Calculated properties

* dolomite-type BaTi(BO₃)₂, O vacancy, at the allowed chemical potentials that minimize its formation energy: r2SCAN with HSE06 band edges (remark: further charges may be stable; The perfect crystal gains by a distortion that a defect or a carrier set off in another calculation, so it is probably unstable at 0 K, and these numbers are for the undistorted form) formation energy with Fermi level at valence band top (charge +2) -5.46 eV, formation energy with Fermi level at valence band top (charge +1) -2.41 eV